DFT results

Calculations on monoclinic K3LiU2Te6 (potassium lithium uranium telluride) in C2/m with r2SCAN+rVV10 yield a spin polarization P of the electric current of 100 %.

Calculations on rhombohedral K3Ce3TiS8 (potassium cerium titanium sulfide) in R-3m with r2SCAN+rVV10 yield a spin polarization P of the electric current of 100 %.

Calculations on TaMo2Te2Se4 in P3m1 with r2SCAN+rVV10 yield a spin polarization P of the electric current of -37 %.